BaO4SiSr (P2_1/m, No. 11) | r2SCAN | Ba-site V_zz -8.15 ×10²¹ V/m² | EFG asymmetry parameter η at the Ba site 0.05 | Ba NQCC (absolute value) 46.5 MHz | Ba NQR frequency ν_NQR (highest line) 23.3 MHz | Sr-site V_zz -7.05 ×10²¹ V/m² | EFG asymmetry parameter η at the Sr site 0.44
Ca3Ag2Au (Cmmm) | r2SCAN | Ag-site V_zz -0.82 ×10²¹ V/m² | EFG asymmetry parameter η at the Ag site 0.58
Bi2Ca3Sb (P6_3/mcm, No. 193) | r2SCAN+rVV10 | Ca-site V_zz -0.44 ×10²¹ V/m² | EFG asymmetry parameter η at the Ca site 0.98 | Ca NQCC (absolute value) 0.434 MHz | Ca NQR frequency ν_NQR (highest line) 0.083 MHz | Bi-site V_zz 93.3 ×10²¹ V/m² | EFG asymmetry parameter η at the Bi site 0.00
CrO3 (P2_1/c, No. 14) | r2SCAN+rVV10 | Cr-site V_zz -4.68 ×10²¹ V/m² | EFG asymmetry parameter η at the Cr site 0.42 | Cr NQCC (absolute value) 17.0 MHz | Cr NQR frequency ν_NQR (highest line) 8.73 MHz